Computed values

r2SCAN+rVV10 predicts that MgInSb [Pnma, no. 62] has a conventional cell volume of 333.5 Å³, a number of formula units Z of 4 and a volume per atom of 27.79 Å³. r²SCAN predicts that NaSrRuTcO6 [R3] has a unit-cell volume (hexagonal axes) of 348.3 Å³, a number of formula units Z of 3 and a volume per atom of 11.61 Å³. r2SCAN+D4 gives GeSiH$_6$Br$_2$ [Pc, no. 7] a unit-cell volume of 348.6 Å³, a number of formula units Z of 2 and a volume per atom of 17.43 Å³. MACE-MPA-0 (machine-learned potential) predicts that Nb4Mn4Ru4AlGa3 [P-43m] has a cell volume V of 232.0 Å³ and a number of formula units Z of 1. WC gives AgSbS [C2/m, no. 12] (remark: doubtful: it relaxed to a cell whose proportions differ from the given one's by over 8%) a cell volume of 271.6 Å³, a number of atoms in the cell of 12 and a volume per atom of 22.63 Å³. SevenNet-0 (machine-learned potential) predicts that Ta2NbHfO8 [Pmmm] has a volume of the conventional unit cell (Z = 1) of 147.9 Å³. PET-OMat-S (machine-learned potential) gives La$_3$AuAg$_3$ [Imm2, no. 44] a conventional cell volume (14 atoms) of 383.5 Å³ and a volume per atom of 27.39 Å³. HSE gives GaAl$_3$N$_3$P [Amm2, no. 38] a unit cell volume of 203.5 Å³, a number of atoms in the cell of 16 and a volume per atom of 12.72 Å³. GGA-PBEsol predicts that Pt$_2$In [P6$_3$/mmc, no. 194] has a cell volume of 99.76 Å³, a number of atoms in the cell of 6 and a volume per atom of 16.63 Å³. r²SCAN predicts that BaCaTi2O6 [Pmm2] has a unit cell volume (10 atoms) of 123.9 Å³. r²SCAN predicts that PbCdTe$_2$ [R$\bar{3}$m, no. 166] has a unit cell volume (hexagonal axes, 12 atoms) of 376.8 Å³. LDA gives Zr$_3$PdAu$_5$Al$_3$ [Imm2, no. 44] a conventional cell volume of 408.2 Å³ and a number of atoms in the cell of 24.